DFT results

Calculations on B19 PdTi with BEEF-vdW yield a net magnetic moment of 0.00 μB per formula unit.
Calculations on Li2SiF6 [R3] with r2SCAN yield a net moment per formula unit of 0.00 μB.
Calculations on Sn₃Ga₅In₇Zr₅ [Cccm, no. 66] with r2SCAN yield a net moment per formula unit of 0.00 μB.
With r2SCAN, we obtain for Fe₄Mn₃ [I4/mmm, no. 139] a net magnetic moment of 3.80 μB/formula unit.
Calculations on SnGe₃ [P4̄m2, no. 115] with r2SCAN yield a total magnetic moment of 0.00 μB/formula unit.
Calculations on Al₃LuC₃ [P6₃/mmc, no. 194] with r2SCANh yield a net magnetic moment of 0.00 μB per formula unit.
With r2SCAN+U, we obtain for orthorhombic lanthanum chromium oxide a net magnetic moment of 0.00 μB/formula unit.
Calculations on Hf₂CS₂ [P3̄m1, no. 164] with r2SCAN+rVV10 yield a magnetic moment of 0.00 μB/formula unit.
Calculations on Fe₅Er₃O₁₂ [Ia3̄d, no. 230] with r2SCAN (remark: 4f moments left out) yield a magnetic moment of 5.0 μB per formula unit.
Calculations on TiSrF₅ [C2/c, no. 15] with HLE17 (remark: other calculations of this phase find no net moment) yield a magnetic moment of 1.00 μB per formula unit.
With v2-sregTM, we obtain for MoCr₅ZrP₄ [Amm2, no. 38] (remark: another spin order may be lower) a magnetic moment per formula unit of 3.08 μB.
With HSE06, we obtain for Ba3Ti2Ta2O12 [Pn-3m] a total magnetic moment of 0.00 μB per formula unit.
With r2SCAN, we obtain for ilmenite magnesium metastannate a total magnetic moment per formula unit of 0.00 μ_B.
With HSE06, we obtain for Th₂PON [Amm2, no. 38] a total spin moment per formula unit of 0.00 μB.
Calculations on Cu6Zn3Ga [P21/m] with r2SCAN yield a magnetic moment per formula unit of 0.00 μB.
Calculations on SnVS₄ [P3̄m1, no. 164] with LDA (remark: another spin order may be lower) yield a net magnetic moment of 0.96 μB/formula unit.
Calculations on calcite-type ferric borate with r2SCAN+U yield a total spin moment of 0.00 μB per formula unit.
Calculations on Ga₄Mn₃ [R3̄m, no. 166] with r2SCAN (remark: another spin order may be lower) yield a magnetic moment per formula unit of 8.39 μB.
With r2SCAN+U, we obtain for FeLaSrO₄ [I4mm, no. 107] a magnetic moment of 0.00 μB per formula unit.
With HSE06, we obtain for Pd₂GdSi₂ [I4/mmm, no. 139] (remark: other calculations of this phase find no net moment) a magnetic moment per formula unit of 7.08 μB.
Calculations on ScTa3N6 [F-43m] with r2SCAN yield a net magnetic moment of 0.00 μB per formula unit.
With PBE+U, we obtain for NaFe3O2F6 [P21/c] a total magnetic moment of 0.00 μB per formula unit.
Calculations on cubic copper oxoselenite with r2SCAN+rVV10 yield a magnetic moment of 1.00 μB/formula unit.
Calculations on Fe₂SrO₄ [Imma, no. 74] with vdW-DF-cx yield a total magnetic moment per formula unit of 0.02 μB.
With r2SCAN+rVV10, we obtain for Ga₁₅CoSi₈Te₈ [C2, no. 5] a magnetic moment per formula unit of 0.00 μB.
Calculations on VTiZrSe₆ [Cm, no. 8] with r2SCAN (remark: another spin order may be lower) yield a net magnetic moment of 1.3 μB per formula unit.
Calculations on PdNiF₆ [R3̄, no. 148] with r2SCAN+U yield a total spin moment of 2.0 μB/formula unit.
Calculations on Zn₁₅Mg₁₆KTe₃₁I [Cm, no. 8] with HSEsol yield a magnetic moment per formula unit of 0.00 μB.
Calculations on MoN₂ (molybdenum dinitride) [P6̄m2, no. 187] with r2SCAN yield a magnetic moment of 0.00 μB/formula unit.
Calculations on Zn₂V [P6/mmm, no. 191] with PBE yield a magnetic moment of 0.00 μB/formula unit.
Calculations on Ag₆Au₂Mn [P1̄, no. 2] with vdW-DF-cx (remark: another spin order may be lower) yield a total magnetic moment per formula unit of 4.19 μ_B.
With optB88-vdW, we obtain for L10 FePt [P4/mmm] a total spin moment per formula unit of 3.15 μB.